formula  symmetry  theory  remark  magnitude of the spin-spiral wave vector q [° per nm]  modulation period of the spiral spin structure [Å]  angular deviation δθ from collinearity for the nearest twisted spin pair in the magnetic spiral [degrees]
TiTaO<sub>4</sub>  I4<sub>1</sub>md, #109  r2SCAN+U  with a gain too small to trust  338  11  78